At the r2SCAN level, Sn migration by the interstitial mechanism in SiC in F-43m (3C, charge +4) shows an E$_{mig}$ for 3D diffusion of 4.88 eV.